First-principles data

| Crystal | Symmetry | Method | Wavelength (dip in reflectance) [nm] | Reflectance (dip in reflectance) [%] |
|---|---|---|---|---|
| Sc2RhSi2 | P4/mbm | r2SCAN | 650 | 44 |
| LaSc2O4 | Cmcm | r2SCAN | 550 | 5 |
| D019 YAl3 | P6_3/mmc | r2SCAN | 720 | 55 |
| NbW2Ir3 | P4/mmm | r2SCAN | 410 | 56 |
| Pd3AuAs8 | R-3 | r2SCAN | 490 | 56 |
| Mg4IrAg | C2/m | r2SCAN | 520 | 54 |
| LaScIr2Al | I-4m2 | r2SCAN | 700 | 45 |
| ordered Cr2Ga0.5Al0.5 | P4/mmm | r2SCAN | 630 | 49 |
| Ba4Pd3Si | Pmm2 | r2SCAN | 480 | 39 |
| TaSb | P4/nmm | r2SCAN+rVV10 | 400 | 50 |
| Cu2AsSe2S | Cmc2_1 | r2SCAN | 620 | 22 |
| HfZrPd4Ga2 | P-6m2 | r2SCAN | 650 | 28 |
| Mg2TaAlB8 | P6/mmm | r2SCAN | 410 | 28 |
| Ta4CoP | I422 | r2SCAN | 490 | 49 |
| ScMg2Cu3 | P4/mmm | r2SCAN | 420 | 41 |
| SrZnGa2Sn | Imm2 | r2SCAN | 530 | 55 |
| BaCu2Sn2 | I4/mmm | r2SCAN | 400 | 40 |
| La4IrPd | P2_1/m | r2SCAN | 450 | 42 |
| Sc4Pd3 | R-3m | r2SCAN | 460 | 25 |
| Y4CI5 | C2/m | r2SCAN+rVV10 | 440 | 17 |
| ordered MgGa0.5Al1.5 | R-3m | r2SCAN | 690 | 80 |
| TiCr2Mn | F-43m | r2SCAN | 480 | 48 |
| MgTaPt6 | P4/mmm | r2SCAN | 600 | 54 |
| Cu5PdS4 | Pmmn | r2SCAN | 520 | 18 |
| C14 LuMg2 | P63/mmc | r2SCAN | 560 | 47 |
| Ba5AuZn4 | P4/mmm | r2SCAN | 630 | 48 |
| SrMg2Au2Zn2 | R-3m | r2SCAN | 500 | 48 |
| V6MoAl | Pm-3 | r2SCAN | 410 | 55 |
| HfIrPdGa | F-43m | r2SCAN | 680 | 30 |
| YSc4Pt5 | P4/mmm | r2SCAN | 420 | 18 |
| Y2RhAs2 | P6_3/mmc | r2SCAN | 540 | 29 |
| ordered NiIn0.5Ga0.5 | P4/mmm | r2SCAN | 710 | 45 |